{"compound": "monoclinic Sr(SCN)₂", "space_group": "C2/c, No. 15", "system": "Li_{Sr}, in equilibrium with the host's decomposition products", "method": "r²SCAN with HSE06 band edges", "remark": "further charges may be stable", "formation energy ΔEf with the Fermi level at the center of the bandgap [eV]": 0.54}
{"compound": "Cs2SeS2", "space_group": "Cmc21", "method": "DFT (r2SCAN)", "ε∞ (isotropic average)": 3.844, "n∞ (orientational average)": 1.961}
{"compound": "tetragonal K₂Na₂TeS", "space_group": "P4mm, No. 99", "method": "r²SCAN + SOC", "Eg (r2SCAN+SOC) [eV]": 2.37}
{"compound": "C17H19N", "space_group": "P-1", "method": "r²SCAN+rVV10", "⟨q_Bader⟩(C) [e]": 0.01, "⟨q_Bader⟩(H) [e]": 0.04, "⟨q_Bader⟩(N) [e]": -1.08}